Simulation summary

SiSe2 (space group I4/mcm) was studied in r2SCAN+D3(BJ), where its unit cell volume (Z = 4) equals 361.0 Å³ and its volume per atom equals 30.09 Å³.

Within GGA-PBEsol, FeMn5 (space group P-62m) is found to have a conventional cell volume (6 atoms) of 61.34 Å³ and a volume per atom of 10.22 Å³.

Within GGA-PBEsol, Al5Ni3PtCo (space group I4mm) is found to have a unit-cell volume of 487.0 Å³ and a number of formula units Z of 4.

PbB2S3F2 (space group P31m) was studied in rVV10, where its unit cell volume equals 134.8 Å³ and its number of formula units Z equals 1.

Within HSE06 hybrid DFT, ZnRb2O2 (space group I4/mmm) is found to have a unit-cell volume (Z = 2) of 236.8 Å³.

AgBa2Li2AsTe2 (space group P6_3/mmc) was studied in r2SCANh, where its unit cell volume (16 atoms) equals 476.8 Å³.

V5Ni4P4 (space group I4/m) was studied in GGA-PBE, where its unit-cell volume equals 309.1 Å³, its number of formula units Z equals 2 and its volume per atom equals 11.89 Å³.

Nb2MoCN2 (space group I4/mmm) was studied in HISS, where its cell volume (Z = 2) equals 125.9 Å³.